Calculations on a C(O) center in melt-quenched amorphous Al0.4286N0.1429O0.4286 with HSE (remark: this method failed its lab check in oxides; a learned potential made the glass) yield a standard deviation over sites of the transition level above valence band (0/-2) of 0.50 eV and a standard deviation over sites of the transition level above valence band (+2/-1) of 0.32 eV.

Calculations on a Cl(Se) center in BaAsSe3 in P21/c (on the 4e position, fractional coordinates 0.13, 0.19, 0.95) with r2SCAN+rVV10 with HSE06 band edges yield a transition level above valence band (+1/0) of 1.04 eV, a transition level below conduction band (+1/0) of 1.38 eV, a transition level above valence band (0/-1) of 1.15 eV and a transition level below conduction band (0/-1) of 1.27 eV.

Calculations on CsSbTe2 in R3m with HSE yield a calculated smallest direct gap of 1.665 eV.

With r2SCAN with spin–orbit coupling, we obtain for ZrHf2Mg3N6 in C2/m a undoped conductivity over relaxation time (900 K) of 0.0014 ×10¹⁸ per Ω m s.

With r²SCAN, we obtain for a V(Gd)^{0} center in PtGdP in P-6m2 (Gd-rich regime) a unrelaxed formation energy of 4.70 eV and a change of net moment of -8.1 μB.

With r²SCAN, we obtain for Ir4FeMn3 in Pmmm a field gradient Vzz (Fe) of -3.06 ×10²¹ V/m² and a field gradient's asymmetry (Fe) of 0.74.

Calculations on C18H32O22Y2 in P-1 with r2SCAN+rVV10 shifted to the HSE06 gap yield an onset of direct absorption at 1 per μm of 3.40 eV, a calculated onset above band gap of 0.01 eV, an onset of direct absorption at 10 per μm of 3.68 eV, a direct absorption at 589 nm of 0.00 per μm and an efficiency of an ideal solar cell 0.5 μm thick by direct absorption of 1.5 %.

Calculations on SnCrMgLaO6 in Pc with r2SCAN+U shifted to the HSE06 gap yield a refractive index at 589 nm (perpendicular to the ab plane) of 2.05, a refractive index at 589 nm (along b) of 2.06 and a refractive index at 589 nm (along a) of 2.07.

Calculations on PaMnRbS3 in Cmcm with r2SCAN+rVV10 yield a site moments (Mn) of 3.61 μB and a site moments (Pa) of -0.86 μB.

Calculations on the (11-20) surface of KGeVCl6 in P312 (9.8 Å film) with r²SCAN yield a surface ionization energy of 6.06 eV.

Calculations on AlVO3 in R-3 with Boltzmann equation in the hybrid HSE06 (remark: without scattering by spins) yield a ratio of the best direction's lattice thermal conductivity to the worst's at 300 K by the Boltzmann equation in HSE06 of 1.11, a lattice thermal conductivity in its worst direction at 300 K by the Boltzmann equation in HSE06 of 20.70 W/(m K) and a mean lattice thermal conductivity in HSE06 at 300 K of 21.6 W/(m K).

With r2SCAN with HSE06 band edges, we obtain for a Li(i) center in zinc diselenite in Pbcn (in equilibrium with the host's decomposition products) (remark: further charges may be stable) a formation energy with Fermi level at valence band top (charge +1) of -0.73 eV.